Calculated properties

* tetragonal CeAu2Sn2 (space group I4/mmm): HISS (remark: doubtful; another spin order may be lower) total magnetic moment per formula unit 1.02 μB
* monoclinic Na5Au3Hf4O12 (space group C2/m): DFT-r2SCAN total magnetic moment per formula unit 0.00 μB
* orthorhombic CoPtCu (space group Imm2): LAK (remark: another spin order may be lower) total magnetic moment per formula unit 2.40 μB
* rhombohedral TiVO3 (space group R3c): r2SCAN+U total magnetic moment per formula unit 0.00 μB
* tetragonal LaAlGe (lanthanum aluminum germanide) (space group I41md): DFT-PBEsol total magnetic moment per formula unit 0.00 μB
* rhombohedral LiRaSeF (space group R-3m): r2SCAN+rVV10 total magnetic moment per formula unit 0.00 μB
* orthorhombic Hf3NbRu3Co (space group Amm2): DFT-PBEsol (remark: another spin order may be lower) total magnetic moment per formula unit 1.39 μB
* monoclinic CdGe2O5 (space group C2/c): DFT-r2SCAN total magnetic moment per formula unit 0.00 μB
* tetragonal BaP2O6 (barium metaphosphate) (space group I-42d): DFT-r2SCAN total magnetic moment per formula unit 0.00 μB
* hexagonal Ti2PdAl3 (space group P63/mmc): DFT-r2SCAN total magnetic moment per formula unit 2.61 μB
* tetragonal VMnPd6 (space group P4/mmm): DFT (LDA) (remark: other calculations of this phase find no net moment) total magnetic moment per formula unit 4.65 μB
* monoclinic TeSeO4 (space group P21): r2SCAN+rVV10 total magnetic moment per formula unit 0.00 μB
* AgCoRhF6 (space group P42nm): PBE+U (remark: another spin order may be lower) total magnetic moment per formula unit 3.00 μB
* monoclinic HoCCl (space group C2/m): r2SCAN+rVV10 (remark: 4f moments left out) total magnetic moment per formula unit 0.00 μB
* tetragonal CaBeGe (space group P4/nmm): r2SCAN+rVV10 total magnetic moment per formula unit 0.00 μB
* CrThS3 (space group Pnma): r2SCAN+rVV10 total magnetic moment per formula unit 0.00 μB
* Ba3CdU2S9 (space group P-3m1): r2SCAN+rVV10 total magnetic moment per formula unit 0.00 μB
* EuSc2O4 (space group Cmcm): DFT-r2SCAN total magnetic moment per formula unit 0.00 μB
* tetragonal TiSi5O12 (space group I-4): DFT-r2SCAN total magnetic moment per formula unit 0.00 μB
* tetragonal CsRbOsCl4Br2 (space group I-4m2): DFT-r2SCAN (remark: another spin order may be lower) total magnetic moment per formula unit 2.00 μB
* rhombohedral SbCrF6 (space group R-3): r2SCAN+rVV10 (remark: another spin order may be lower) total magnetic moment per formula unit 3.00 μB
* lambda-Ta2O5 (space group Pbam): r2SCAN+rVV10 total magnetic moment per formula unit 0.00 μB
* orthorhombic TlFeO2 (space group Ima2): r2SCAN+U total magnetic moment per formula unit 0.00 μB
* Pb2(BF4)F3 (space group P31m): DFT-r2SCAN total magnetic moment per formula unit 0.00 μB
* tetragonal MnIr2Cu (space group P4/nmm): DFT-r2SCAN total magnetic moment per formula unit 0.00 μB
* ZnCdNi4O8 (space group F-43m): DFT-PBEsol (remark: another spin order may be lower) total magnetic moment per formula unit 3.95 μB
* monoclinic V6O13 (hexavanadium tridecaoxide) (space group C2/m): MS2 total magnetic moment per formula unit 4.00 μB
* monoclinic Pb2SnO6 (space group C2/c): DFT-r2SCAN total magnetic moment per formula unit 0.00 μB
* Li3YSb2 (space group P-3m1): r2SCAN+rVV10 total magnetic moment per formula unit 0.00 μB
* trigonal AcMnTeO6 (space group P-31m): HSE03 (remark: not the ground state) total magnetic moment per formula unit 3.00 μB
* triclinic TlOsCl5 (space group P-1): r2SCAN+rVV10 total magnetic moment per formula unit 0.00 μB
* rhombohedral Fe7Rh6 (space group R-3): DFT-r2SCAN total magnetic moment per formula unit 26.01 μB